Calculated properties

r2SCAN+D3(BJ) gives BiSI (bismuth sulfide iodide) [P3m1, no. 156] a unit cell volume (Z = 1) of 98.44 Å³ and a volume per atom of 32.81 Å³.